r²SCAN predicts that a dilute Fe solute in Zr3AlN [Cmcm] (remark: it replaces Al; with a chemical potential of -1.34 eV for the replaced atom) has a ΔH_sol (elemental solute reference) of 0.24 eV.

HSE06 gives CuGaSnSe4 (copper gallium tin selenide) [I-4, No. 82] a calculated minimum direct energy gap of 1.42 eV.

r²SCAN predicts that Ni6Ca2GeC [R-3m, No. 166] has a zz component of the Ca electric-field-gradient tensor in its principal axis system of 0.32 ×10²¹ V/m², a (V_xx − V_yy)/V_zz at the Ca site of 0.00, a size of the Ca NMR quadrupolar coupling C_Q of 0.311 MHz, a highest NQR transition frequency for Ca of 0.067 MHz, a zz component of the Ni electric-field-gradient tensor in its principal axis system of -0.53 ×10²¹ V/m² and a (V_xx − V_yy)/V_zz at the Ni site of 0.92.

r2SCAN+rVV10 gives Cs2La2HfS6 (cesium lanthanum hafnium sulfide) [C2/m, No. 12] an energy above the hull (EAH) of 48 meV/atom, a cohesive energy of 5.28 eV per atom, a density ρ of 4.30 g/cm3 and a ΔE_f with SOC of -2.079 eV per atom.

r2SCAN+rVV10 predicts that Tl9GdTe6 (thallium gadolinium telluride) [I4/m, No. 87] has a site-resolved magnetic moment (Gd) of 7.03 μB.

r²SCAN predicts that intermetallic Pt7Sn [Fm-3m, No. 225] has an unscreened free-electron (Drude) plasma energy of 4.35 eV, a LSPR quality factor −ε′/ε″ (λ = 633 nm) of 0.49, a solar absorptivity of the opaque material of 29 %, a visible light transmittance of a 10 nm film of 19 % and an average interband ε₂ between 800 and 2500 nm of 75.

HSE06+SOC gives hole transport in MgB2C2 [Cmce, No. 64] a S at carrier concentration 1e+18 cm⁻³ and T = 300 K of 630 μV/K, a S at carrier concentration 1e+19 cm⁻³ and T = 300 K of 433 μV/K, a S at carrier concentration 1e+20 cm⁻³ and T = 300 K of 243 μV/K and a S at carrier concentration 1e+21 cm⁻³ and T = 300 K of 79 μV/K.

HSE06 gives Ag3ZrBr7 [Cm] a calculated band gap of 2.96 eV.